SnGe4Te4S [R3m] by vdW-DF-cx => unit cell volume (hexagonal axes) 783.0 Å³, number of formula units Z 3
Mn₂Os₅Si₄ [Pbam, no. 55] by PBE => conventional cell volume (22 atoms) 306.5 Å³
stannite CuMn₂InSe₄ by HSE06 => unit-cell volume (Z = 2) 405.3 Å³, volume per atom 25.33 Å³
BeSnP₂ [I4̄2d, no. 122] by r²SCAN+rVV10 => unit-cell volume (16 atoms) 315.4 Å³
Fe₁₁CoPt₄ [P4̄m2, no. 115] by r²SCAN => unit cell volume (16 atoms) 207.7 Å³, volume per atom 12.98 Å³
β-HgS [F-43m] by Stillinger-Weber (force field) => volume of the unit cell 201.0 Å³, number of formula units Z 4
Mg₂Cu [Fddd, no. 70] by PET-MAD-S 1.6 (machine-learned potential) => volume of the unit cell (48 atoms) 851.6 Å³
RbKGe₂H₆ [Pm, no. 6] by PBEsol => unit cell volume (10 atoms) 169.6 Å³
IrNi2Si6 [I4/mmm] by SevenNet-l3i5 (machine-learned potential) => unit cell volume 254.2 Å³, number of formula units Z 2
ZrTiNbN3 [Imm2] by RPBE => unit cell volume 133.5 Å³, number of formula units Z 2
Cu2Pt3O8 [P-1] by r²SCAN => cell volume V 149.4 Å³, number of formula units Z 1
wurtzite gallium monophosphide [P6₃mc, no. 186] by LDA => unit-cell volume 79.57 Å³, number of formula units Z 2, volume per atom 19.89 Å³
CdZn₅Se₆ [R3m, no. 160] by r²SCAN => unit cell volume (hexagonal axes) 852.7 Å³, number of atoms in the cell 36, volume per atom 23.69 Å³
SbPO₂Cl₆ [C2/m, no. 12] by r²SCAN+D4 => unit cell volume 1018 Å³, number of formula units Z 4
InTi5N4 [P63/mmc] by r²SCAN => cell volume V 227.2 Å³, number of atoms in the cell 20
Na₃AgY₄CdF₁₈ [P3, no. 143] by r²SCAN => unit-cell volume 329.7 Å³, number of formula units Z 1